DFT results

hexagonal W₄TaCN₄ (space group P6̄m2) was studied in PET-OMAD-S (machine-learned potential), where its unit cell volume (Z = 1) equals 102.5 Å³.
Within DFT-r2SCAN, tetragonal BeMgSi₂N₄ (space group I4̄) is found to have a unit cell volume (Z = 2) of 151.2 Å³ and a volume per atom of 9.450 Å³.
Within SevenNet-0 (machine-learned potential), rhombohedral Hf₄C₃O (space group R3̄m) is found to have a unit cell volume (hexagonal axes, Z = 3) of 296.5 Å³.
Within SevenNet-l3i5 (machine-learned potential), cubic ordered Zr₃In₀.₅Al₀.₅ (space group Pm3̄) is found to have a unit cell volume of 174.0 Å³ and a number of atoms in the cell of 8.
Within DFT-PBEsol, rhombohedral ordered Cd₀.₈Hg₀.₂Se (space group R3m) is found to have a unit cell volume (hexagonal axes) of 852.1 Å³ and a number of atoms in the cell of 30.
Within DFT-r2SCAN, orthorhombic ZrHfScN₃ (space group Imm2) is found to have a unit cell volume (12 atoms) of 139.8 Å³.
Within DFT-r2SCAN, tetragonal Mn₉Zn₃O₁₆ (space group P4̄m2) is found to have a unit cell volume (28 atoms) of 303.5 Å³.
AgSb2Br12 (space group P-1) was studied in r2SCAN+D3(BJ), where its unit cell volume equals 460.0 Å³ and its number of formula units Z equals 1.